{"compound": "Na2IrSi3", "space_group": "P63/mmc", "method": "DFT-r2SCAN", "magnetic moment [μB per formula unit]": 0.00}
{"compound": "Ga2Sb2Te5", "space_group": "P-3m1", "method": "rev-vdW-DF2", "magnetic moment [μB per formula unit]": 0.00}
{"compound": "Fe7Ga", "space_group": "Im-3m", "method": "DFT-r2SCAN", "magnetic moment [μB per formula unit]": 17.99}
{"compound": "As2O2Te", "space_group": "I4/mmm", "method": "r2SCAN+rVV10", "magnetic moment [μB per formula unit]": 0.00}
{"compound": "Sr2GaGeP", "space_group": "P21/m", "method": "r2SCANh", "magnetic moment [μB per formula unit]": 0.00}
{"compound": "Sc3WN5", "space_group": "C2/c", "method": "DFT-r2SCAN", "magnetic moment [μB per formula unit]": 0.00}
{"compound": "CuVO3", "space_group": "R3c", "method": "DFT-r2SCAN", "magnetic moment [μB per formula unit]": 0.00}
{"compound": "Y3ZrN4", "space_group": "Cmmm", "method": "DFT-r2SCAN", "magnetic moment [μB per formula unit]": 0.00}
{"compound": "Mo2ClF5", "space_group": "I41md", "method": "r2SCAN+U", "magnetic moment [μB per formula unit]": 0.00}
{"compound": "Li3LaSb2", "space_group": "P-3m1", "method": "DFT-r2SCAN", "magnetic moment [μB per formula unit]": 0.00}
{"compound": "CrGeTe2", "space_group": "Pnnm", "method": "vdW-DF-cx", "remark": "another spin order may be lower", "magnetic moment [μB per formula unit]": 4.00}
{"compound": "FeScTiO5", "space_group": "P21/c", "method": "r2SCAN+U", "magnetic moment [μB per formula unit]": 0.00}
{"compound": "AlSiTe3", "space_group": "R-3", "method": "DFT-r2SCAN", "magnetic moment [μB per formula unit]": 0.00}
{"compound": "Ca2Co3Pb", "space_group": "R-3m", "method": "DFT-r2SCAN", "remark": "another spin order may be lower", "magnetic moment [μB per formula unit]": 4.24}
{"compound": "CaNiSi", "space_group": "Pnma", "method": "DFT-r2SCAN", "magnetic moment [μB per formula unit]": 0.00}
{"compound": "Ti5VCrBi", "space_group": "R3m", "method": "DFT-r2SCAN", "magnetic moment [μB per formula unit]": 1.05}
{"compound": "CdMnSe2", "space_group": "R-3m", "method": "WC", "magnetic moment [μB per formula unit]": 0.00}
{"compound": "La12Cu6O25", "space_group": "C2", "method": "r2SCAN+U", "magnetic moment [μB per formula unit]": 0.00}
{"compound": "Y2ScZr", "space_group": "P4mm", "method": "DFT-r2SCAN", "magnetic moment [μB per formula unit]": 0.00}
{"compound": "ScGaN2", "space_group": "Pna21", "method": "DFT-r2SCAN", "magnetic moment [μB per formula unit]": 0.00}
{"compound": "VCo3Pd2", "space_group": "C2/m", "method": "DFT-r2SCAN", "remark": "the magnetic order is undecided", "magnetic moment [μB per formula unit]": 3.80}
{"compound": "Sr3Al2C12", "space_group": "P-6m2", "method": "r2SCAN+rVV10", "magnetic moment [μB per formula unit]": 0.00}
{"compound": "Ti12AlSi3C8", "space_group": "P63/mmc", "method": "DFT-r2SCAN", "magnetic moment [μB per formula unit]": 0.00}
{"compound": "KIrTe2", "space_group": "R-3m", "method": "r2SCAN+rVV10", "magnetic moment [μB per formula unit]": 0.00}
{"compound": "trirutile CoTa2O6", "method": "PBE+U", "remark": "in its own antiferromagnetic order", "magnetic moment [μB per formula unit]": 0.00}
{"compound": "NaNiMo2O8", "space_group": "P2/c", "method": "PBE+U", "remark": "another spin order may be lower", "magnetic moment [μB per formula unit]": 1.00}
{"compound": "HfZr2MoO8", "space_group": "Pmm2", "method": "DFT-PBE", "remark": "another spin order may be lower", "magnetic moment [μB per formula unit]": 2.00}
{"compound": "low-temperature Pb3O4", "method": "DFT-PBEsol", "magnetic moment [μB per formula unit]": 0.00}
{"compound": "Ce2Pt2In", "space_group": "P4/mbm", "method": "DFT-r2SCAN", "magnetic moment [μB per formula unit]": 1.8}
{"compound": "Mg2IrSn", "space_group": "F-43m", "method": "DFT-r2SCAN", "magnetic moment [μB per formula unit]": 0.00}
{"compound": "Nb3Br8", "space_group": "R-3m", "method": "DFT-r2SCAN", "remark": "in its own antiferromagnetic order", "magnetic moment [μB per formula unit]": 0.00}
{"compound": "SrTa2P2", "space_group": "I4/mmm", "method": "DFT-r2SCAN", "magnetic moment [μB per formula unit]": 0.00}